1. hexagonal Ni6InSb (space group P-6m2, no. 187), neutral H interstitial, supercell size: 24 atoms: DFT (r2SCAN) D(E) averaged from about 0.4 eV below to about 0.4 eV above EF 0.771 states/eV per atom